* monoclinic BiCo4O8 (space group C2/m, monoclinic): r2SCAN+U electron mass 6° off the a-axis 5.8 m_0, electron effective mass along b 11 m_0, electron effective mass me* at 6° from the (001) normal 26 m_0
* tetragonal GeNi2PdPtSi (space group P4mm, tetragonal): DFT (r2SCAN) DOS near EF (about ±0.2 eV) 0.166 states/eV per atom
* monoclinic AuFrS3Si (space group C2/m, monoclinic): r2SCAN + spin-orbit coupling valence-band spin splitting 0.00 meV, VB spin-splitting coefficient α 0.00 eV Å, spin-orbit-induced spin splitting in the conduction band 0.00 meV, conduction-band spin-splitting coefficient α 0.00 eV Å
* orthorhombic BaNb2O6 (space group Pbam, orthorhombic): DFT (r2SCAN) electronic dielectric constant 4.86, ε0 − ε∞ 90.7, index of refraction 2.20, linear birefringence 0.281, below-bandgap Fresnel reflectance 0.141, electronic polarizability 16.8 Å³ per formula unit